Simulation summary

When ThZnGe2 (I4/mmm) is calculated with r²SCAN, the reflectance (450 nm) is 57 %, the reflectance (550 nm) is 52 %, the reflectance (633 nm) is 48 % and the reflectance (650 nm) is 48 %.
We ran r²SCAN+rVV10 on Sr₄PBr₅ (C2/m) and found that its distance to the next valence band is 0.28 eV.
We ran r²SCAN+U shifted to the HSE06 gap on MgCoFe₂Ti₃P₆O₂₄ (P1) and found that its refractive index at 589 nm (at 33° from b) is 1.63, its refractive index at 589 nm (at 48° from a) is 1.76 and its refractive index at 589 nm (at 57° from c) is 1.78.
When (HCl)2(Br2) (P-1) is calculated with r²SCAN+rVV10, the mean Bader charge (H) is 0.35 e, the mean Bader charge (Br) is -0.02 e and the mean Bader charge (Cl) is -0.33 e.
When AlGaN₂ (0001) with a Sc₃In overlayer is calculated with r²SCAN with HSE06 band edges (remark: this method failed its lab check), the electron barrier is 1.81 eV and the hole barrier is 2.37 eV.
When Cs2LiInBr6 (R-3m) is calculated with r²SCAN+SOC, the valence spin splitting is 0.00 meV, the valence spin splitting coefficient α is 0.00 eV Å, the conduction spin splitting is 0.00 meV and the conduction spin splitting coefficient α is 0.00 eV Å.
We ran r²SCAN+rVV10 on HAs₂PO₆ (P2₁/c) and found that its hole mass (at 4° from c) is 1.2 m_e, its hole mass (along b) is 2.0 m_e and its hole mass (at 4° from the normal to the bc plane) is 3.9 m_e.
When Zn₇Hf (Fm3̄m) is calculated with PBEsol, the volume is 15.4 Å³/atom.
We ran r²SCAN on SrCdAs2O7 (P-1) and found that its energy above hull is 0.0 meV/atom, its cohesive energy is 4.46 eV/atom and its density is 5.09 g/cm³.
We ran r²SCAN on BaNd2PdO5 (P4/mbm) (at 300 K) and found that its lattice thermal conductivity is 3.0 W/(m K), its isotopically pure lattice thermal conductivity is 3.1 W/(m K), its lattice thermal conductivity in 100 nm grains is 2.5 W/(m K), its lattice thermal diffusivity is 1.3 mm²/s, its isochoric heat capacity is 2.33 MJ/(m³ K) and its heat capacity weighted anharmonic linewidth percent of frequency is 2.8.
When electrons in wurtzite AlAs (P63mc) is calculated with HSE06+SOC, the Seebeck coefficient at 600 K (doping 1e+18 per cm³) is -674 μV/K, the Seebeck coefficient at 600 K (doping 1e+19 per cm³) is -476 μV/K, the Seebeck coefficient at 600 K (doping 1e+20 per cm³) is -281 μV/K and the Seebeck coefficient at 600 K (doping 1e+21 per cm³) is -108 μV/K.
When UAgCa₂S₅ (Cmc2₁) is calculated with r²SCAN, the energy above hull is 56 meV/atom, the cohesive energy is 4.71 eV/atom, the density is 4.53 g/cm³ and the formation energy with spin-orbit coupling is -1.689 eV/atom.
When the (0001) surface of BaGa2Sb2O7 (R32) is calculated with r²SCAN (remark: may be polar), the surface energy is 1.71 J/m2.
We ran HSE06 on AlPoCl (Pnnm) and found that its calculated least direct gap is 3.03 eV, its calculated band gap with spin-orbit coupling is 2.39 eV and its calculated least direct gap with spin-orbit coupling is 2.39 eV.
We ran PBEsol on Hf4CuAu3 (Pmm2) and found that its net magnetic moment is 0.00 μB/atom.
When MoTiBa₂O₆ (I4/mmm) is calculated with SCAN+rVV10, the density of states within about 0.4 eV of the Fermi level is 0.351 states/eV per atom.
When Sr2MnReN4 (Pmmn) is calculated with r²SCAN, the states at the Fermi level per eV per atom of its element (Sr 4d) is 0.18, the states at the Fermi level per eV per atom of its element (Mn 3d) is 0.18, the states at the Fermi level per eV per atom of its element (Re 5d) is 0.47 and the states at the Fermi level per eV per atom of its element (N 2p) is 0.091.
When VNiCs₂S₄ (C2/c) is calculated with r²SCAN+rVV10, the volume is 27.9 Å³/atom.
We ran r²SCAN+rVV10 on InOCl/ZrSe₃ bilayer and found that its binding energy is 10.8 meV/Å², its spacing is 3.42 Å and its interface dipole is -0.0162 eV.
When Al₃Ga₄Zn₄ (P1̄) is calculated with r²SCAN (remark: metallic, and in good metals electrons carry most of the heat), the bulk over shear modulus is 3.87, the longitudinal sound speed is 4.14 km/s, the transverse sound speed is 1.81 km/s, the mean sound speed is 2.05 km/s, the Debye temperature is 239 K and the minimum lattice thermal conductivity is 0.67 W/(m K).
We ran r²SCAN+rVV10 on cubic PbTe (100)/rhombohedral CdCl₂ (0001) and found that its work of separation is 0.24 J/m², its shortest distance across is 3.72 Å and its interface dipole is 0.12 eV.
When CuPdBaSi (R3m) is calculated with r²SCAN, the nearest neighbours (Cu–Si) is 2.49 Å, the nearest neighbours (Pd–Si) is 2.49 Å and the nearest neighbours (Ba–Cu) is 3.18 Å.
When MoZr₃CN₃ (P4/mmm) is calculated with r²SCAN, the density of states within about 0.2 eV of the Fermi level is 0.465 states/eV per atom.
We ran r²SCAN+U+rVV10 on Ga₂MnI₂Cl₆ (C2/m) and found that its volume is 29.8 Å³/atom.
We ran r²SCAN+rVV10 on monoclinic SrNb₂O₆ (101)/hexagonal Si₃N₄ (112̄0) and found that its work of separation is 1.25 J/m², its shortest distance across is 1.61 Å and its interface dipole is -0.398 eV.
When BaZn₂B₂O₆ (P1̄) is calculated with HSE06, the calculated least direct gap is 5.52 eV and the calculated band gap with spin-orbit coupling is 5.00 eV.
We ran HSE06+SOC on holes in Sr2NF (Fd-3m) (remark: The holes are so heavy that they may hop rather than move in bands, which the calculation assumes) and found that its Seebeck coefficient at 900 K (doping 1e+18 per cm³) is 935 μV/K, its Seebeck coefficient at 900 K (doping 1e+19 per cm³) is 737 μV/K, its Seebeck coefficient at 900 K (doping 1e+20 per cm³) is 539 μV/K and its Seebeck coefficient at 900 K (doping 1e+21 per cm³) is 343 μV/K.
We ran HSE06 on FeCuLa₂O₆ (R3̄) and found that its calculated least direct gap is 1.85 eV.
When CoTm₂Ge₂ (C2/m) is calculated with r²SCAN, the states at the Fermi level is 0.46 per eV per atom.
We ran r²SCAN+rVV10 with HSE06 band edges on cubic TbTe (100) on top of cubic MnO (100) (remark: this method failed a lab check: a barrier's change between two metals on one substrate; 4f levels left out) and found that its electron barrier is 0.118 eV and its hole barrier is 2.89 eV.
When orthorhombic Sr₃P₄ (100)/cubic PtP₂ (100), fit 2 is calculated with r²SCAN+rVV10, the shortest distance across is 2.15 Å and the interface dipole is -1.22 eV.
When free carriers (electrons) in Cd₂HgO₃ (Imm2) is calculated with HSE06+SOC, the Seebeck coefficient at 300 K (doping 1e+19 per cm³) is -56 μV/K and the Seebeck coefficient at 300 K (doping 1e+20 per cm³) is -24 μV/K.